Computed values

At the r2SCAN with HSE06 band edges level, phosphorus substituting for nitrogen in BeCN2 (space group I-42d, tetragonal) (assuming phase equilibrium with the bulk decomposition products) (remark: further charges may be stable) shows an energy of formation for net charge +3 with the electron chemical potential at the VBM of 3.40 eV, an energy of formation for net charge +2 with the electron chemical potential at the VBM of 3.86 eV, an energy of formation for net charge +1 with the electron chemical potential at the VBM of 4.70 eV, an energy of formation for net charge 0 with the electron chemical potential at the VBM of 6.17 eV, an energy of formation for net charge -1 with the electron chemical potential at the VBM of 10.67 eV and an energy of formation for net charge -2 with the electron chemical potential at the VBM of 14.35 eV.
At the r2SCAN+rVV10 with HSE06 band edges level, a cadmium vacancy in Cd3ZnTe4 (space group P-43m, cubic) (growth conditions most conducive to defect formation) shows an energy of formation for net charge +2 with the electron chemical potential at the VBM of 1.86 eV, an energy of formation for net charge 0 with the electron chemical potential at the VBM of 1.85 eV, an energy of formation for net charge -1 with the electron chemical potential at the VBM of 2.10 eV and an energy of formation for net charge -2 with the electron chemical potential at the VBM of 2.64 eV.
At the r2SCAN with HSE06 band edges level, Mo vacancy in wolframite-type MgMoO4 (space group P2/c) (in the growth that favours it most) shows an energy of formation for net charge +4 with the electron chemical potential at the VBM of 4.30 eV, an energy of formation for net charge +3 with the electron chemical potential at the VBM of 4.47 eV, an energy of formation for net charge +2 with the electron chemical potential at the VBM of 5.01 eV, an energy of formation for net charge +1 with the electron chemical potential at the VBM of 5.56 eV, an energy of formation for net charge -1 with the electron chemical potential at the VBM of 9.67 eV and an energy of formation for net charge -2 with the electron chemical potential at the VBM of 12.47 eV.
According to r2SCAN with HSE06 band edges, arsenic substituting for selenium in Be2TeSe (space group I-42d, tetragonal) (growth conditions most conducive to defect formation) has an energy of formation for net charge +1 with the electron chemical potential at the VBM of 1.25 eV, an energy of formation for net charge 0 with the electron chemical potential at the VBM of 0.85 eV and an energy of formation for net charge -1 with the electron chemical potential at the VBM of 1.57 eV.
According to r2SCAN with HSE06 band edges, a zinc-on-platinum antisite defect in La2ZnPtO6 (space group P21/c, monoclinic) (growth conditions most conducive to defect formation) (remark: further charges may be stable) has an energy of formation for net charge -2 with the electron chemical potential at the VBM of 3.33 eV.
According to r2SCAN+rVV10 with HSE06 band edges, an iodine-on-oxygen antisite defect in barium hydroxide iodide (space group Pnma, orthorhombic) (growth conditions most conducive to defect formation) has an energy of formation for net charge 0 with the electron chemical potential at the VBM of 3.38 eV, an energy of formation for net charge -1 with the electron chemical potential at the VBM of 6.18 eV and an energy of formation for net charge -2 with the electron chemical potential at the VBM of 11.90 eV.
At the r2SCAN with HSE06 band edges level, a hydrogen interstitial defect in Lu3B5O12 (space group Pmna, orthorhombic) (growth conditions most conducive to defect formation) shows an energy of formation for net charge +1 with the electron chemical potential at the VBM of -2.42 eV and an energy of formation for net charge -1 with the electron chemical potential at the VBM of 7.62 eV.
According to r2SCAN with HSE06 band edges, Cr on Ge's site in Sr7GeN6 (space group Pbcn) (in equilibrium with the phases into which the crystal would decompose) (remark: further charges may be stable) has an energy of formation for net charge +2 with the electron chemical potential at the VBM of -2.40 eV and an energy of formation for net charge +1 with the electron chemical potential at the VBM of -1.03 eV.
At the r2SCAN with HSE06 band edges level, a vanadium vacancy in zircon-type scandium orthovanadate (growth conditions most conducive to defect formation) (remark: further charges may be stable) shows an energy of formation for net charge -3 with the electron chemical potential at the VBM of 14.75 eV, an energy of formation for net charge -4 with the electron chemical potential at the VBM of 18.30 eV and an energy of formation for net charge -5 with the electron chemical potential at the VBM of 21.37 eV.
According to r2SCAN+rVV10 with HSE06 band edges, nitrogen substituting for arsenic in SrAs (space group P-62m, hexagonal) (Wyckoff site 2e at 0, 0, 0.3, growth conditions giving the lowest defect formation energy) (remark: further charges may be stable) has an energy of formation for net charge 0 with the electron chemical potential at the VBM of 2.41 eV, an energy of formation for net charge -1 with the electron chemical potential at the VBM of 3.62 eV and an energy of formation for net charge -2 with the electron chemical potential at the VBM of 4.57 eV.
At the r2SCAN with HSE06 band edges level, sulfur substituting for phosphorus in SrP2 (space group P21/c, monoclinic) (Wyckoff site 4e at 0.29, 0.63, 0.93, growth conditions giving the lowest defect formation energy) shows an energy of formation for net charge -1 with the electron chemical potential at the VBM of 3.04 eV.
At the r2SCAN+rVV10 with HSE06 band edges level, a strontium self-interstitial in cubic antiperovskite Sr3BiN (growth conditions most conducive to defect formation) (remark: further charges may be stable) shows an energy of formation for net charge +2 with the electron chemical potential at the VBM of 1.77 eV, an energy of formation for net charge +1 with the electron chemical potential at the VBM of 2.67 eV and an energy of formation for net charge 0 with the electron chemical potential at the VBM of 3.59 eV.
According to r2SCAN with HSE06 band edges, N on Se's site in Zn4SeS3 (space group R3m) (in the growth that favours it most) has an energy of formation for net charge 0 with the electron chemical potential at the VBM of 2.42 eV and an energy of formation for net charge -1 with the electron chemical potential at the VBM of 2.55 eV.
At the r2SCAN with HSE06 band edges level, nitrogen substituting for oxygen in barium hydroxide bromide (space group Pnma, orthorhombic) (growth conditions most conducive to defect formation) shows an energy of formation for net charge +3 with the electron chemical potential at the VBM of -0.26 eV, an energy of formation for net charge +2 with the electron chemical potential at the VBM of -0.48 eV, an energy of formation for net charge +1 with the electron chemical potential at the VBM of 0.92 eV, an energy of formation for net charge 0 with the electron chemical potential at the VBM of 3.33 eV and an energy of formation for net charge -1 with the electron chemical potential at the VBM of 6.59 eV.
At the r2SCAN with HSE06 band edges level, a fluorine vacancy in Sr6Al7O16F (space group I-42d, tetragonal) (growth conditions most conducive to defect formation) (remark: further charges may be stable) shows an energy of formation for net charge +1 with the electron chemical potential at the VBM of -4.93 eV and an energy of formation for net charge 0 with the electron chemical potential at the VBM of 0.24 eV.
At the r2SCAN with HSE06 band edges level, a magnesium vacancy in Mg4Nb2O9 (space group P-3c1, trigonal) (4d (1/3, 2/3, z) with z = 0.02, growth limit where the defect's ΔHf is lowest) shows an energy of formation for net charge +2 with the electron chemical potential at the VBM of 2.80 eV, an energy of formation for net charge +1 with the electron chemical potential at the VBM of 3.50 eV, an energy of formation for net charge -1 with the electron chemical potential at the VBM of 5.48 eV and an energy of formation for net charge -2 with the electron chemical potential at the VBM of 6.95 eV.
At the r2SCAN with HSE06 band edges level, carbon substituting for nitrogen in Hf2N2S (space group P-3m1, trigonal) (growth conditions most conducive to defect formation) (remark: further charges may be stable) shows an energy of formation for net charge +3 with the electron chemical potential at the VBM of 1.76 eV, an energy of formation for net charge +2 with the electron chemical potential at the VBM of 1.61 eV, an energy of formation for net charge +1 with the electron chemical potential at the VBM of 1.94 eV, an energy of formation for net charge 0 with the electron chemical potential at the VBM of 2.11 eV and an energy of formation for net charge -1 with the electron chemical potential at the VBM of 2.52 eV.
At the r2SCAN with HSE06 band edges level, a lithium interstitial defect in xenotime yttrium orthophosphate (space group I41/amd, tetragonal) (growth conditions most conducive to defect formation) (remark: further charges may be stable) shows an energy of formation for net charge +1 with the electron chemical potential at the VBM of -3.25 eV.
According to r2SCAN with HSE06 band edges, an oxygen vacancy in yttrium orthoscandate (space group Ibca, orthorhombic) (Wyckoff position 16f (0.12, 0.11, 0.16), at the chemical potential limit most favorable to the defect) (remark: further charges may be stable) has an energy of formation for net charge +2 with the electron chemical potential at the VBM of -6.92 eV, an energy of formation for net charge +1 with the electron chemical potential at the VBM of -3.68 eV, an energy of formation for net charge 0 with the electron chemical potential at the VBM of 0.50 eV and an energy of formation for net charge -1 with the electron chemical potential at the VBM of 5.58 eV.
According to r2SCAN with HSE06 band edges, aluminum substituting for tin in copper barium tin sulfide (space group P3121, trigonal) (growth conditions most conducive to defect formation) has an energy of formation for net charge +1 with the electron chemical potential at the VBM of 1.09 eV, an energy of formation for net charge 0 with the electron chemical potential at the VBM of 0.85 eV and an energy of formation for net charge -1 with the electron chemical potential at the VBM of 0.92 eV.
According to r2SCAN with HSE06 band edges, interstitial O in BiVO4 (space group Pbcn) (in the growth that favours it most) has an energy of formation for net charge +2 with the electron chemical potential at the VBM of 0.08 eV, an energy of formation for net charge +1 with the electron chemical potential at the VBM of 1.20 eV, an energy of formation for net charge 0 with the electron chemical potential at the VBM of 2.49 eV and an energy of formation for net charge -2 with the electron chemical potential at the VBM of 6.09 eV.
At the r2SCAN+rVV10 with HSE06 band edges level, a selenium self-interstitial in MgZnSe2 (space group I-42d, tetragonal) (growth conditions most conducive to defect formation) shows an energy of formation for net charge +2 with the electron chemical potential at the VBM of 1.04 eV, an energy of formation for net charge +1 with the electron chemical potential at the VBM of 1.32 eV, an energy of formation for net charge 0 with the electron chemical potential at the VBM of 1.65 eV, an energy of formation for net charge -1 with the electron chemical potential at the VBM of 4.60 eV and an energy of formation for net charge -2 with the electron chemical potential at the VBM of 7.86 eV.
According to r2SCAN with HSE06 band edges, interstitial Sb in Y3Cu3Sb4 (space group I-43d) (in the growth that favours it most) has an energy of formation for net charge +3 with the electron chemical potential at the VBM of 3.08 eV, an energy of formation for net charge +2 with the electron chemical potential at the VBM of 2.92 eV, an energy of formation for net charge +1 with the electron chemical potential at the VBM of 2.91 eV and an energy of formation for net charge 0 with the electron chemical potential at the VBM of 3.53 eV.
According to r2SCAN+rVV10 with HSE06 band edges, fluorine substituting for selenium in Mg2CdSeS2 (space group Cmc21, orthorhombic) (growth conditions most conducive to defect formation) (remark: further charges may be stable) has an energy of formation for net charge +1 with the electron chemical potential at the VBM of -0.70 eV and an energy of formation for net charge -1 with the electron chemical potential at the VBM of 4.14 eV.
According to r2SCAN with HSE06 band edges, Si on S's site in La3AgSiS7 (space group P63) (site 6c at 0.09 0.26 0.52, in the growth that favours it most) (remark: further charges may be stable) has an energy of formation for net charge -2 with the electron chemical potential at the VBM of 7.65 eV.
At the r2SCAN with HSE06 band edges level, interstitial Li in w-BN (space group P63mc) (in the growth that favours it most) shows an energy of formation for net charge +1 with the electron chemical potential at the VBM of 1.54 eV and an energy of formation for net charge 0 with the electron chemical potential at the VBM of 7.95 eV.
According to r2SCAN with HSE06 band edges, Ru vacancy in RuAsP (space group Pmn21) (in the growth that favours it most) (remark: further charges may be stable) has an energy of formation for net charge 0 with the electron chemical potential at the VBM of 3.02 eV, an energy of formation for net charge -1 with the electron chemical potential at the VBM of 3.77 eV and an energy of formation for net charge -2 with the electron chemical potential at the VBM of 4.78 eV.
According to r2SCAN with HSE06 band edges, Li on Sr's site in Sr2ZnWO6 (space group P21/c) (in the growth that favours it most) (remark: The perfect crystal gains by a distortion that a defect or a carrier set off in another calculation, so it is probably unstable at 0 K, and these numbers are for the undistorted form) has an energy of formation for net charge +1 with the electron chemical potential at the VBM of 1.56 eV and an energy of formation for net charge -1 with the electron chemical potential at the VBM of 3.42 eV.
According to r2SCAN with HSE06 band edges, a sulfur vacancy in calcium gallium sulfide (space group Fddd, orthorhombic) (Wyckoff position 32h (0.0, 0.25, 0.67), at the chemical potential limit most favourable to the defect) (remark: further charges may be stable) has an energy of formation for net charge +2 with the electron chemical potential at the VBM of -1.44 eV, an energy of formation for net charge +1 with the electron chemical potential at the VBM of 0.58 eV, an energy of formation for net charge 0 with the electron chemical potential at the VBM of 1.90 eV, an energy of formation for net charge -1 with the electron chemical potential at the VBM of 4.93 eV and an energy of formation for net charge -2 with the electron chemical potential at the VBM of 8.17 eV.
At the r2SCAN with HSE06 band edges level, P on Si's site in kyanite (Al2SiO5) (space group P-1) (site 2i at 0.21 0.7 0.07, in the growth that favours it most) shows an energy of formation for net charge +1 with the electron chemical potential at the VBM of -3.37 eV, an energy of formation for net charge 0 with the electron chemical potential at the VBM of 3.33 eV, an energy of formation for net charge -1 with the electron chemical potential at the VBM of 9.05 eV, an energy of formation for net charge -2 with the electron chemical potential at the VBM of 16.45 eV and an energy of formation for net charge -3 with the electron chemical potential at the VBM of 23.51 eV.
According to r2SCAN with HSE06 band edges, Ga vacancy in Ga3AlP4 (space group I-42m) (site 4d at 0 0.5 0.25, in the growth that favours it most) has an energy of formation for net charge -3 with the electron chemical potential at the VBM of 7.03 eV.
At the r2SCAN with HSE06 band edges level, europium substituting for gallium in Ga3Al2P3S3 (space group Pmm2, orthorhombic) (Wyckoff position 2h (0.5, 0.17, 0.49), at the chemical potential limit most favourable to the defect) shows an energy of formation for net charge +1 with the electron chemical potential at the VBM of 2.64 eV, an energy of formation for net charge 0 with the electron chemical potential at the VBM of 3.06 eV and an energy of formation for net charge -1 with the electron chemical potential at the VBM of 4.22 eV.